Computed values

[DFT-r2SCAN] alumotantite (TaAlO4), T/K = 300: force from third-order IFCs as % of that from second-order IFCs at classical thermal displacements = 13, percentage share of four-phonon interactions in the scattering of heat-conducting phonons = 4, Wigner coherence term as a percentage of total κL = 6
[r2SCAN+U] huntite-type NdFe3B4O12, T/K = 300: force from third-order IFCs as % of that from second-order IFCs at classical thermal displacements = 13, percentage share of four-phonon interactions in the scattering of heat-conducting phonons = 16, Wigner coherence term as a percentage of total κL = 15
[r2SCAN+U] NiFeO3 (R3), at 600 K: force from third-order IFCs as % of that from second-order IFCs at classical thermal displacements = 23, percentage share of four-phonon interactions in the scattering of heat-conducting phonons = 6, Wigner coherence term as a percentage of total κL = 10
[DFT-r2SCAN] HfO2 (Pbca), T/K = 300: force from third-order IFCs as % of that from second-order IFCs at classical thermal displacements = 12, percentage share of four-phonon interactions in the scattering of heat-conducting phonons = 3, Wigner coherence term as a percentage of total κL = 5